{"compound": "L12 Pt3Zn", "space_group": "Pm-3m", "method": "r2SCAN", "temperature coefficient of resistance (TCR) at 300 K [% per K]": 0.35, "77 K resistivity [micro-ohm cm]": 2.9, "8 nm wire resistivity at 300 K along the best of three axes [micro-ohm cm]": 23, "current-weighted electron mean free path at 300 K [nm]": 5.6, "τ_Drude (300 K) [fs]": 7.7, "electronic thermal conductivity κe at 300 K estimated using the Wiedemann-Franz law [W/(m·K)]": 50}
{"compound": "TbHg", "space_group": "Pm-3m", "method": "r2SCAN", "temperature coefficient of resistance (TCR) at 300 K [% per K]": 0.34, "77 K resistivity [micro-ohm cm]": 10, "8 nm wire resistivity at 300 K along the best of three axes [micro-ohm cm]": 58, "current-weighted electron mean free path at 300 K [nm]": 3.7, "τ_Drude (300 K) [fs]": 5.2, "electronic thermal conductivity κe at 300 K estimated using the Wiedemann-Franz law [W/(m·K)]": 16}
{"compound": "tetragonal NdRh2P2", "space_group": "P4/nmm", "method": "r2SCAN", "temperature coefficient of resistance (TCR) at 300 K [% per K]": 0.38, "77 K resistivity [micro-ohm cm]": 6.4, "8 nm wire resistivity at 300 K along the best of three axes [micro-ohm cm]": 60, "current-weighted electron mean free path at 300 K [nm]": 4.2, "τ_Drude (300 K) [fs]": 7.8, "electronic thermal conductivity κe at 300 K estimated using the Wiedemann-Franz law [W/(m·K)]": 15}
{"compound": "tetragonal MgPdAu2", "space_group": "P4/mmm", "method": "PBEsol with spin–orbit coupling", "temperature coefficient of resistance (TCR) at 300 K [% per K]": 0.35, "77 K resistivity [micro-ohm cm]": 1.3, "8 nm wire resistivity at 300 K along the best of three axes [micro-ohm cm]": 27, "current-weighted electron mean free path at 300 K [nm]": 33, "τ_Drude (300 K) [fs]": 33, "electronic thermal conductivity κe at 300 K estimated using the Wiedemann-Franz law [W/(m·K)]": 110}
{"compound": "cubic PrRh3C", "space_group": "Pm-3m", "method": "r2SCAN", "temperature coefficient of resistance (TCR) at 300 K [% per K]": 0.38, "77 K resistivity [micro-ohm cm]": 4.0, "8 nm wire resistivity at 300 K along the best of three axes [micro-ohm cm]": 120, "current-weighted electron mean free path at 300 K [nm]": 28, "τ_Drude (300 K) [fs]": 27, "electronic thermal conductivity κe at 300 K estimated using the Wiedemann-Franz law [W/(m·K)]": 30}
{"compound": "eta-Mo4Ni2C", "method": "r2SCAN", "temperature coefficient of resistance (TCR) at 300 K [% per K]": 0.38, "77 K resistivity [micro-ohm cm]": 7.4, "8 nm wire resistivity at 300 K along the best of three axes [micro-ohm cm]": 65, "current-weighted electron mean free path at 300 K [nm]": 2.4, "τ_Drude (300 K) [fs]": 6.8, "electronic thermal conductivity κe at 300 K estimated using the Wiedemann-Franz law [W/(m·K)]": 14}
{"compound": "LiNb2O5", "space_group": "Cmcm", "method": "r2SCAN", "temperature coefficient of resistance (TCR) at 300 K [% per K]": 0.46, "77 K resistivity [micro-ohm cm]": 5.5, "8 nm wire resistivity at 300 K along the best of three axes [micro-ohm cm]": 33, "current-weighted electron mean free path at 300 K [nm]": 6.7, "τ_Drude (300 K) [fs]": 18, "electronic thermal conductivity κe at 300 K estimated using the Wiedemann-Franz law [W/(m·K)]": 9.6}
{"compound": "hexagonal CaNi2Zn3", "space_group": "P6/mmm", "method": "r2SCAN", "temperature coefficient of resistance (TCR) at 300 K [% per K]": 0.36, "77 K resistivity [micro-ohm cm]": 2.8, "8 nm wire resistivity at 300 K along the best of three axes [micro-ohm cm]": 14, "current-weighted electron mean free path at 300 K [nm]": 7.6, "τ_Drude (300 K) [fs]": 13, "electronic thermal conductivity κe at 300 K estimated using the Wiedemann-Franz law [W/(m·K)]": 43}
{"compound": "tetragonal BaPd2P4", "space_group": "I4/mmm", "method": "r2SCAN", "temperature coefficient of resistance (TCR) at 300 K [% per K]": 0.37, "77 K resistivity [micro-ohm cm]": 8.2, "8 nm wire resistivity at 300 K along the best of three axes [micro-ohm cm]": 65, "current-weighted electron mean free path at 300 K [nm]": 6.9, "τ_Drude (300 K) [fs]": 12, "electronic thermal conductivity κe at 300 K estimated using the Wiedemann-Franz law [W/(m·K)]": 15}
{"compound": "monoclinic Sr2Mg3Pd2", "space_group": "C2/m", "method": "r2SCAN", "temperature coefficient of resistance (TCR) at 300 K [% per K]": 0.35, "77 K resistivity [micro-ohm cm]": 3.1, "8 nm wire resistivity at 300 K along the best of three axes [micro-ohm cm]": 31, "current-weighted electron mean free path at 300 K [nm]": 11, "τ_Drude (300 K) [fs]": 16, "electronic thermal conductivity κe at 300 K estimated using the Wiedemann-Franz law [W/(m·K)]": 43}
{"compound": "CoGa4Al", "space_group": "I4/mcm", "method": "r2SCAN", "temperature coefficient of resistance (TCR) at 300 K [% per K]": 0.36, "77 K resistivity [micro-ohm cm]": 15, "8 nm wire resistivity at 300 K along the best of three axes [micro-ohm cm]": 89, "current-weighted electron mean free path at 300 K [nm]": 2.9, "τ_Drude (300 K) [fs]": 6.4, "electronic thermal conductivity κe at 300 K estimated using the Wiedemann-Franz law [W/(m·K)]": 8.2}
{"compound": "tetragonal Sr2PdPt3Al4", "space_group": "P-4m2", "method": "r2SCAN", "temperature coefficient of resistance (TCR) at 300 K [% per K]": 0.36, "77 K resistivity [micro-ohm cm]": 4.5, "8 nm wire resistivity at 300 K along the best of three axes [micro-ohm cm]": 32, "current-weighted electron mean free path at 300 K [nm]": 7.2, "τ_Drude (300 K) [fs]": 9.8, "electronic thermal conductivity κe at 300 K estimated using the Wiedemann-Franz law [W/(m·K)]": 31}